r2SCAN+rVV10 predicts that orthorhombic Ba3Hf2S7 in Cmmm, #65 has a formation energy of -2.15 eV per atom.
r²SCAN predicts that hexagonal Hf2Mn3Si in P63/mmc, #194 has a formation energy of -0.41 eV per atom.
r2SCAN+rVV10 gives K3MgCl5 in I4/mcm a formation energy of -2.26 eV per atom.
PBEsol predicts that K2PbSeSO8 in R3m has a formation energy of -1.52 eV per atom.
r²SCAN gives Sr2Pd2Sn in C2/c a formation energy of -0.76 eV per atom.
r²SCAN gives rhombohedral CaLa2Ni2Pt7 in R-3m, #166 a formation energy of -0.86 eV per atom.
r2SCAN+rVV10 gives hexagonal Nb3MnP4 in P63/mmc, #194 a formation energy of -0.98 eV per atom.
r2SCAN+D3(BJ) predicts that orthorhombic GaB3N2As2 in Pmm2, #25 has a formation energy of 0.24 eV per atom.